Computed values

Crystal	Functional	Remark	Result
a-Nb<sub>0.5</sub>Ta<sub>0.5</sub>O<sub>2.5</sub>	r2SCAN+rVV10	a learned potential made the glass	harmonic specific heat at 100 K 0.154 kJ/(kg K); harmonic specific heat at 150 K 0.229 kJ/(kg K); harmonic specific heat at 200 K 0.288 kJ/(kg K); harmonic specific heat at 250 K 0.331 kJ/(kg K); harmonic specific heat at 300 K 0.364 kJ/(kg K); harmonic specific heat at 400 K 0.408 kJ/(kg K)
Cu<sub>0.34</sub>Zr<sub>0.23</sub>P<sub>0.22</sub>Fe<sub>0.21</sub> metallic glass	DFT-r2SCAN	a learned potential made the glass	harmonic specific heat at 100 K 0.235 kJ/(kg K); harmonic specific heat at 150 K 0.305 kJ/(kg K); harmonic specific heat at 200 K 0.342 kJ/(kg K); harmonic specific heat at 250 K 0.363 kJ/(kg K); harmonic specific heat at 300 K 0.376 kJ/(kg K); harmonic specific heat at 400 K 0.389 kJ/(kg K)
amorphous Si66Zr19La15 oxynitride with 35% N	r2SCAN+rVV10	a learned potential made the glass	harmonic specific heat at 100 K 0.187 kJ/(kg K); harmonic specific heat at 150 K 0.293 kJ/(kg K); harmonic specific heat at 200 K 0.383 kJ/(kg K); harmonic specific heat at 250 K 0.457 kJ/(kg K); harmonic specific heat at 300 K 0.517 kJ/(kg K); harmonic specific heat at 400 K 0.604 kJ/(kg K)
amorphous carbon-hydrogen (69 at.% C and 31 at.% H, mass density 1.988 g cm⁻³)	r2SCAN+rVV10	a learned potential made the glass	harmonic specific heat at 500 K 1.53 kJ/(kg K); harmonic specific heat at 600 K 1.75 kJ/(kg K)
amorphous Fe72B17Zr11	DFT-r2SCAN	a learned potential made the glass	harmonic specific heat at 500 K 0.452 kJ/(kg K); harmonic specific heat at 600 K 0.459 kJ/(kg K)
Fe<sub>0.68</sub>Si<sub>0.16</sub>Zr<sub>0.16</sub> metallic glass	DFT-r2SCAN	a learned potential made the glass	harmonic specific heat at 500 K 0.423 kJ/(kg K); harmonic specific heat at 600 K 0.427 kJ/(kg K)
a-Si-N (38 at.% N, balance Si, mass density 2.821 g cm⁻³)	r2SCAN+rVV10	a learned potential made the glass	harmonic specific heat at 500 K 0.906 kJ/(kg K); harmonic specific heat at 600 K 0.956 kJ/(kg K)
amorphous Zr51Ti39Hf10 oxide	r2SCAN+rVV10	a learned potential made the glass	harmonic specific heat at 100 K 0.179 kJ/(kg K); harmonic specific heat at 150 K 0.287 kJ/(kg K); harmonic specific heat at 200 K 0.373 kJ/(kg K); harmonic specific heat at 250 K 0.437 kJ/(kg K); harmonic specific heat at 300 K 0.483 kJ/(kg K); harmonic specific heat at 400 K 0.543 kJ/(kg K)
a-Ge<sub>0.35</sub>Te<sub>0.35</sub>As<sub>0.15</sub>Sn<sub>0.15</sub>	r2SCAN+rVV10	a learned potential made the glass	harmonic specific heat at 100 K 0.193 kJ/(kg K); harmonic specific heat at 150 K 0.221 kJ/(kg K); harmonic specific heat at 200 K 0.233 kJ/(kg K); harmonic specific heat at 250 K 0.239 kJ/(kg K); harmonic specific heat at 300 K 0.243 kJ/(kg K); harmonic specific heat at 400 K 0.247 kJ/(kg K)
amorphous W74Ni26	DFT-r2SCAN	a learned potential made the glass	harmonic specific heat at 100 K 0.111 kJ/(kg K); harmonic specific heat at 150 K 0.136 kJ/(kg K); harmonic specific heat at 200 K 0.147 kJ/(kg K); harmonic specific heat at 250 K 0.153 kJ/(kg K); harmonic specific heat at 300 K 0.157 kJ/(kg K); harmonic specific heat at 400 K 0.160 kJ/(kg K)
amorphous silicon magnesium oxynitride (Mg/(Si+Mg) = 0.18, N/(N+O) = 0.15)	r2SCAN+rVV10	a learned potential made the glass; the cells have voids	harmonic specific heat at 100 K 0.250 kJ/(kg K); harmonic specific heat at 150 K 0.408 kJ/(kg K); harmonic specific heat at 200 K 0.543 kJ/(kg K); harmonic specific heat at 250 K 0.655 kJ/(kg K); harmonic specific heat at 300 K 0.749 kJ/(kg K); harmonic specific heat at 400 K 0.890 kJ/(kg K)
a-Si<sub>0.55</sub>N<sub>0.22</sub>H<sub>0.17</sub>O<sub>0.06</sub> (mass density 2.617 g cm⁻³)	r2SCAN+rVV10	a learned potential made the glass	harmonic specific heat at 100 K 0.244 kJ/(kg K); harmonic specific heat at 150 K 0.407 kJ/(kg K); harmonic specific heat at 200 K 0.548 kJ/(kg K); harmonic specific heat at 250 K 0.665 kJ/(kg K); harmonic specific heat at 300 K 0.760 kJ/(kg K); harmonic specific heat at 400 K 0.897 kJ/(kg K)
amorphous Sn68In32 oxide	r2SCAN+rVV10	a learned potential made the glass	harmonic specific heat at 100 K 0.156 kJ/(kg K); harmonic specific heat at 150 K 0.232 kJ/(kg K); harmonic specific heat at 200 K 0.291 kJ/(kg K); harmonic specific heat at 250 K 0.336 kJ/(kg K); harmonic specific heat at 300 K 0.368 kJ/(kg K); harmonic specific heat at 400 K 0.409 kJ/(kg K)
a-Zr<sub>0.69</sub>Si<sub>0.25</sub>Hf<sub>0.06</sub>O<sub>2</sub>	r2SCAN+rVV10	a learned potential made the glass	harmonic specific heat at 100 K 0.179 kJ/(kg K); harmonic specific heat at 150 K 0.283 kJ/(kg K); harmonic specific heat at 200 K 0.365 kJ/(kg K); harmonic specific heat at 250 K 0.428 kJ/(kg K); harmonic specific heat at 300 K 0.475 kJ/(kg K); harmonic specific heat at 400 K 0.538 kJ/(kg K)
a-Hf<sub>0.32</sub>Te<sub>0.68</sub>O<sub>2</sub>	r2SCAN+rVV10	a learned potential made the glass	harmonic specific heat at 500 K 0.382 kJ/(kg K); harmonic specific heat at 600 K 0.394 kJ/(kg K)
a-Bi<sub>0.63</sub>Nb<sub>0.25</sub>Al<sub>0.12</sub>O<sub>1.75</sub>	r2SCAN+rVV10	a learned potential made the glass	harmonic specific heat at 500 K 0.334 kJ/(kg K); harmonic specific heat at 600 K 0.344 kJ/(kg K)
a-Al<sub>0.49</sub>Y<sub>0.29</sub>Hf<sub>0.22</sub>O<sub>1.61</sub>	r2SCAN+rVV10	a learned potential made the glass	harmonic specific heat at 100 K 0.166 kJ/(kg K); harmonic specific heat at 150 K 0.262 kJ/(kg K); harmonic specific heat at 200 K 0.340 kJ/(kg K); harmonic specific heat at 250 K 0.401 kJ/(kg K); harmonic specific heat at 300 K 0.447 kJ/(kg K); harmonic specific heat at 400 K 0.508 kJ/(kg K)
a-Al<sub>0.39</sub>Ta<sub>0.36</sub>Ti<sub>0.25</sub>O<sub>1.98</sub>	r2SCAN+rVV10	a learned potential made the glass	harmonic specific heat at 500 K 0.536 kJ/(kg K); harmonic specific heat at 600 K 0.560 kJ/(kg K)
a-In<sub>0.76</sub>Si<sub>0.13</sub>Sn<sub>0.06</sub>W<sub>0.05</sub>O<sub>1.67</sub>	r2SCAN+rVV10	a learned potential made the glass	harmonic specific heat at 500 K 0.442 kJ/(kg K); harmonic specific heat at 600 K 0.457 kJ/(kg K)
a-Zn<sub>0.34</sub>In<sub>0.3</sub>Zr<sub>0.25</sub>Ga<sub>0.11</sub>O<sub>1.46</sub>	r2SCAN+rVV10	a learned potential made the glass	harmonic specific heat at 500 K 0.503 kJ/(kg K); harmonic specific heat at 600 K 0.518 kJ/(kg K)
a-Hf<sub>0.7</sub>Al<sub>0.21</sub>Ti<sub>0.09</sub>O<sub>1.9</sub>	r2SCAN+rVV10	a learned potential made the glass	harmonic specific heat at 100 K 0.126 kJ/(kg K); harmonic specific heat at 150 K 0.193 kJ/(kg K); harmonic specific heat at 200 K 0.247 kJ/(kg K); harmonic specific heat at 250 K 0.289 kJ/(kg K); harmonic specific heat at 300 K 0.321 kJ/(kg K); harmonic specific heat at 400 K 0.362 kJ/(kg K)
a-La<sub>0.44</sub>Ta<sub>0.31</sub>Al<sub>0.25</sub>O<sub>1.81</sub>	r2SCAN+rVV10	a learned potential made the glass	harmonic specific heat at 500 K 0.408 kJ/(kg K); harmonic specific heat at 600 K 0.422 kJ/(kg K)
amorphous boron silicon oxynitride (Si/(B+Si) = 0.42, N/(N+O) = 0.07)	r2SCAN+rVV10	a learned potential made the glass; the cells have voids	harmonic specific heat at 100 K 0.295 kJ/(kg K); harmonic specific heat at 150 K 0.446 kJ/(kg K); harmonic specific heat at 200 K 0.580 kJ/(kg K); harmonic specific heat at 250 K 0.698 kJ/(kg K); harmonic specific heat at 300 K 0.802 kJ/(kg K); harmonic specific heat at 400 K 0.970 kJ/(kg K)
a-Se<sub>0.37</sub>Ge<sub>0.3</sub>Te<sub>0.18</sub>Sb<sub>0.15</sub>	r2SCAN+rVV10	a learned potential made the glass	harmonic specific heat at 500 K 0.267 kJ/(kg K); harmonic specific heat at 600 K 0.268 kJ/(kg K)